DFT results

| formula | case | method | remark | result |
|---|---|---|---|---|
| non-crystalline ZrO₂ | holes trapped by the film itself, mean over sites | DFT-HSE06 | this method failed its lab check; a learned potential made the glass | transition level ε(+2/+1) measured from the VBM 1.75 eV; transition level ε(+2/+1) measured down from the CBM 3.45 eV; transition level ε(+1/0) measured from the VBM 0.97 eV; donor ionization energy (+1/0) 4.24 eV; transition level ε(+2/0) measured from the VBM 1.36 eV; transition level ε(+2/0) measured down from the CBM 3.85 eV |
| wolframite-type GaTaO₄ | Cl_{O}, site 4g at 0.23 0.11 0.92 | r2SCAN with HSE06 band edges | - | transition level ε(+1/0) measured from the VBM 4.14 eV; donor ionization energy (+1/0) 1.00 eV |